First-principles data

Within r2SCAN, tetragonal Hf2ZrPd (space group P4/mmm) is found to have a Hf–Pd nearest-neighbor distance of 2.87 Å and a Hf–Zr nearest-neighbor distance of 3.11 Å.